{"compound": "NaFe2(SO3)2(OH)·H2O", "space_group": "P-1", "method": "r2SCAN+U+rVV10", "total spin moment per formula unit [μB]": 0.00}
{"compound": "Sc2HfN", "space_group": "Immm", "method": "r2SCAN", "total spin moment per formula unit [μB]": 0.00}
{"compound": "Cu2CoSe3", "space_group": "C2", "method": "r2SCAN+rVV10", "total spin moment per formula unit [μB]": 0.00}
{"compound": "CrPt4Ni3", "space_group": "I4/mmm", "method": "TM", "total spin moment per formula unit [μB]": 4.71}